DFT results

Within r2SCAN+SOC, holes in Ba(C2H2O4)(C2O4)·2H2O [C2/c, monoclinic] (remark: The holes are so heavy that they may hop rather than move in bands, which the calculation assumes) is found to have a highest power factor over relaxation time (300 K) of 4.7 ×10¹⁰ W/(m K² s), a highest power factor over relaxation time (600 K) of 3.3 ×10¹⁰ W/(m K² s) and a highest power factor over relaxation time (900 K) of 2.8 ×10¹⁰ W/(m K² s).
Within DFT-HSE06, C13H20BrNO4 [P-1, triclinic] is found to have a computed band gap of 4.81 eV.
Within DFT-PBEsol, Sn5OSe4 [C2/m] (at 3 GPa) is found to have a lattice constant a of 13.19 Å, a lattice constant b of 4.095 Å, a lattice constant c of 9.602 Å, a density of 6.750 g/cm³, a mean distance to the nearest neighbour of 2.694 Å and a mean distance from the O site to its 6 nearest neighbours of 2.576 Å.
Within DFT-r2SCAN, a C antisite on the Si site complexed with an interstitial N atom (C_Si–N_i) in 4H-silicon carbide (remark: C_Si–N_i(+1) can rearrange into a lower defect; the host may rearrange around C_Si–N_i(+1); C_Si–N_i can rearrange into a lower defect; N_i can rearrange into a lower defect) is found to have a binding energy (positive if they attract) (C_Si(0) + N_i(+1) → C_Si–N_i(+1)) of 2.42 eV.
Within r2SCAN+SOC, BaMn2O3 [Immm, orthorhombic] is found to have a magnetic anisotropy constant of 0.53 MJ/m³ and a magnetic anisotropy energy of 0.14 meV per magnetic atom.
CsCeF5 [P2_1/c, monoclinic] was studied in DFT-r2SCAN, where its energy above hull equals 0.0 meV/atom, its cohesive energy equals 5.09 eV/atom and its density equals 5.04 g/cm³.
AuGaS2 [I-42d, tetragonal] was studied in DFT-r2SCAN, where its energy above hull equals 107 meV/atom, its cohesive energy equals 3.49 eV/atom, its density equals 6.49 g/cm³ and its formation energy with spin-orbit coupling equals -0.434 eV/atom.
Within DFT-r2SCAN, CoNiPd2 [P4/mmm, tetragonal] is found to have a volume of 13.0 Å³/atom.
Within DFT-r2SCAN, MgCu2In [Fm-3m] (remark: without LO-TO splitting) is found to have a top optical phonon of 250 cm-1.
CoCuAl2 [P4/mmm, tetragonal] was studied in DFT (LDA), where its net moment equals 0.00 μB/atom.
Within r2SCAN+rVV10 with HSE06 band edges, Al on Zn's site in Ba2ZnSb2 [Ibam] (in the growth that favours it most) is found to have a formation energy with Fermi level in mid gap of 0.14 eV.
Within r2SCAN with HSE06 band edges, a native Ti interstitial (Ti_i) in tetragonal barium titanium oxide (remark: further charges may be stable; By its imaginary polar vibration the perfect crystal would distort at 0 K, and these numbers are for the undistorted form) is found to have a unpaired electrons (charge +4) of 0.00 and a unpaired electrons (charge +3) of 1.